Computed values

Q: What does PBEsol give for MgCuInTeS₂ [Cm]?
A: The volume of the unit cell (Z = 2) is 291.0 Å³ and the volume per atom is 24.25 Å³.

Q: What does PBEsol give for La₃Y₃InGa₂Ge₃ [C2]?
A: The volume of the unit cell (Z = 2) is 606.6 Å³.